First-principles data

Q: What does r²SCAN give for an YbPtInGa(112) slab (No. 62) (remark: on (112), nearest to Pt)?
A: The ΔE‡_diss from H$_2$(g) (r²SCAN) is 0.04 eV.